First-principles data

[r2SCAN+U] Lu0.5Y0.5NiO3 in P21/c, random alloy: mixing energy = 1.6 meV atom⁻¹, regular-solution interaction parameter = 0.031 eV per shared site, net spin magnetic moment per atom = 0.20 μB/atom, ρ_calc = 7.59 g cm⁻³, relative volume of mixing ΔV_mix/V_Vegard = 0.0 %
[r2SCAN+rVV10] HfxZr1−xSe3 (x = 0.5) in P2_1/m, substitutionally disordered alloy: mixing energy = 0.0 meV atom⁻¹, regular-solution interaction parameter = 0.000 eV per shared site, ρ_calc = 6.47 g cm⁻³, relative volume of mixing ΔV_mix/V_Vegard = 0.1 %